Computed values

* YCu2Te3 (yttrium copper telluride) [C2/m]: r2SCAN+rVV10 total magnetic moment per atom 0.00 μ_B/atom
* TeS2 [C2]: r2SCAN and r2SCAN+rVV10 RI for light linearly polarised in the direction θ = 87° (from z), φ = 180° (from x) 2.530, nb 2.944, RI for light linearly polarised in the direction θ = 3° (from z), φ = 0° (from x) 3.436
* LuAgS2 (lutetium silver sulfide) [I41/amd]: r2SCAN ΔE_hull 25 meV atom⁻¹, cohesive energy (E_coh) 4.76 eV/atom, theoretical density 6.84 g/cm³
* intermetallic Mo3Rh [Immm]: PBEsol Poisson's ratio (Voigt–Reuss–Hill average) 0.374, longitudinal acoustic velocity (polycrystalline average) 5.894 km/s, transverse sound velocity vt of the polycrystalline aggregate 2.645 km/s, Debye temperature from elastic constants 360.5 K
* ZnAuSCl [Pmc21]: HSEsol calculated energy gap 3.19 eV
* Y2SiGe [Amm2]: PBEsol mean atomic volume 21.5 Å3/atom
* Co2Si (cobalt silicide) [Fm-3m], lattice parameters set to Ir2Si values: HSE06 total magnetic moment per atom 1.14 μ_B/atom
* C4H9NO [P21/c]: r2SCAN+rVV10 density-of-states mass of conduction electrons 3.9 m₀, effective density of states in the conduction band at 300 K 1.9e+20 cm⁻³, E_CB2 − E_CB1 0.11 eV, hole eff. mass 26 m₀, mdh* 19 m₀, Nv at 300 K 2.1e+21 cm⁻³
* PbGeTe2 [R-3m]: r2SCAN+rVV10 in-plane (ab) electron effective mass 0.21 m₀, c-axis electron effective mass 0.059 m₀
* C17H12BrCl4NO2 [P21]: r2SCAN+rVV10 calculated energy gap 3.71 eV
* Cu2CdSnS2Se2 [Fmm2], Pb substituting for Sn, 1 in 4: LDA (remark: doubtful: it includes the strain energy of another functional's geometry) substitutional energy 0.61 eV
* BaPd(PO4)2 [C2/m], temp. 300 K: r2SCAN 50% quantile of the κL-weighted phonon frequency distribution for a 100 nm grain size 108 1/cm, 90% quantile of the κL-weighted phonon frequency distribution for a 100 nm grain size 364 1/cm
* Sb2S3 [P21/c], electrons: HSE06 with spin–orbit coupling thermopower S with 1e+18 carriers/cm³ at 600 K -591 μV/K, thermopower S with 1e+19 carriers/cm³ at 600 K -395 μV/K, thermopower S with 1e+20 carriers/cm³ at 600 K -213 μV/K, thermopower S with 1e+21 carriers/cm³ at 600 K -97 μV/K
* KIn2GaBr4 [P2/m]: r2SCAN+rVV10 average Bader volume per K atom 21.0 Å3, average Bader volume per In atom 31.6 Å3, average Bader volume per Ga atom 25.3 Å3, average Bader volume per Br atom 40.3 Å3
* Ba2TbSbO6 [Fm-3m]: r2SCAN Ba 5p electron count per atom (filled states) 5.9, centre of gravity of the occupied Ba 5p states with respect to the top of the valence band -10.70 eV, Tb 5d electron count per atom (filled states) 1.4, centre of gravity of the occupied Tb 5d states with respect to the top of the valence band -2.46 eV, Sb 5s electron count per atom (filled states) 0.7, centre of gravity of the occupied Sb 5s states with respect to the top of the valence band -7.19 eV
* intermetallic PrPdZn [P-62m]: r2SCAN (remark: 4f moments left out) total magnetic moment per atom 0.00 μ_B/atom